Simulation summary

Task: estimate the r²SCAN result for cubic Bi₄Co₆O₁₉ in I23.
Answer: total magnetic moment 8.00 μB/formula unit